With DFT (PBE), we obtain for MnCoPt2 (Pmmm) a magnetic moment of 0.00 μB per formula unit.
With DFT (r2SCAN), we obtain for Y3AgN (Pnma) a magnetic moment of 0.00 μB per formula unit.
With r²SCAN+rVV10, we obtain for WVS4 (P-6m2) (remark: another spin order may be lower) a magnetic moment of 0.92 μB per formula unit.
With PBE+U, we obtain for FeV3O7 (R-3) (remark: another spin order may be lower) a magnetic moment of 1.00 μB per formula unit.
With DFT (r2SCAN), we obtain for Zr2Fe2In (Cmmm) a magnetic moment of 0.00 μB per formula unit.
Calculations on Li3Ce2Hg9 (P-4m2) with DFT (PBE) yield a magnetic moment of 0.00 μB per formula unit.
With DFT (r2SCAN), we obtain for HfRuBi (F-43m) a magnetic moment of 0.00 μB per formula unit.
Calculations on MgCdCoAs2O8 (P1) with PBEsol+SOC (remark: another spin order may be lower) yield a magnetic moment of 3.00 μB per formula unit.
With DFT (r2SCAN), we obtain for SrCaSiO4 (P2_1/c) a magnetic moment of 0.00 μB per formula unit.
Calculations on Ti6Al7 (R-3m) with DFT (r2SCAN) yield a magnetic moment of 0.00 μB per formula unit.
With r²SCAN+rVV10, we obtain for B2 YRh a magnetic moment of 0.00 μB per formula unit.
With DFT (r2SCAN), we obtain for Ba3VO6 (Cmc2_1) a magnetic moment of 1.0 μB per formula unit.
Calculations on Sr2MnTcO6 (I4/m) with r²SCAN+U yield a magnetic moment of 2.09 μB per formula unit.
Calculations on CuMgAlSe3 (Cm) with hybrid DFT (HSE06) yield a magnetic moment of 0.00 μB per formula unit.
With DFT (PBE), we obtain for Li7Si2B2 (R-3m) a magnetic moment of 0.00 μB per formula unit.
With WC, we obtain for La2FeTe (R-3m) (remark: another spin order may be lower) a magnetic moment of 1.33 μB per formula unit.
With r²SCAN+rVV10, we obtain for (BF3)(PF3) (P2_12_12_1) a magnetic moment of 0.00 μB per formula unit.
With r²SCAN+rVV10, we obtain for Y2MgTe4 (R-3m) a magnetic moment of 0.00 μB per formula unit.
Calculations on Co4Ir2Ni3 (C2/m) with hybrid DFT (HSE06) (remark: doubtful: the cell isn't fully relaxed; another spin order may be lower) yield a magnetic moment of 13.27 μB per formula unit.
With r²SCAN+rVV10, we obtain for Na3BiSe4 (I-43m) a magnetic moment of 0.00 μB per formula unit.
Calculations on BSF (P6_3mc) with HSE06+D3 yield a magnetic moment of 0.00 μB per formula unit.
With r²SCAN+rVV10, we obtain for NaHSe (R3m) a magnetic moment of 0.00 μB per formula unit.
With DFT (r2SCAN), we obtain for Na2MgH4 (Cmce) a magnetic moment of 0.00 μB per formula unit.
With DFT (r2SCAN), we obtain for HfVW2O10 (Cm) (remark: another spin order may be lower) a magnetic moment of 0.72 μB per formula unit.
Calculations on GdAs23Te12Se24 (Cm) with r²SCAN+rVV10 (remark: the magnetic order is undecided) yield a magnetic moment of 7.00 μB per formula unit.
With r²SCAN+rVV10, we obtain for NaCN2H (Pbcm) a magnetic moment of 0.00 μB per formula unit.
With DFT (PBEsol), we obtain for CrTi2ZrN4 (P2/m) (remark: another spin order may be lower) a magnetic moment of 1.36 μB per formula unit.
With optB88-vdW, we obtain for KLaRu2O6 (P4/mmm) (remark: another spin order may be lower) a magnetic moment of 0.68 μB per formula unit.
With r²SCAN+U, we obtain for MnTaO4 (P2/c) a magnetic moment of 4.00 μB per formula unit.
With DFT (r2SCAN), we obtain for Li3(N3)Br2 (C2) a magnetic moment of 0.00 μB per formula unit.
With r²SCAN+rVV10, we obtain for CsK2RuCl8 (P2/m) a magnetic moment of 0.07 μB per formula unit.
With DFT (r2SCAN), we obtain for BaHf3P4 (R-3m) a magnetic moment of 0.00 μB per formula unit.